Simulation summary

## AuGeAs (C2), self-trapped electron
r²SCAN results
remark: no self-trapped carrier was found
polaron stabilization energy: 0.00 eV

## YCo2Al3 (P6/mmm)
r²SCAN results
rigidity modulus: 74.5 GPa
Young's modulus (Y): 184 GPa
Poisson's ratio: 0.24
ρ_calc: 5.07 g/cm3
incompressibility K: 116 GPa
universal anisotropy index (5G_V/G_R + K_V/K_R − 6): 0.03